First-principles data

Crystal & Method & Remark & Cell volume V (Z = 4) [Å³] \\
\hline
carbon dioxide phase III & r2SCAN+D3(BJ) & doubtful: two programs disagree under rVV10 & 167.2 \\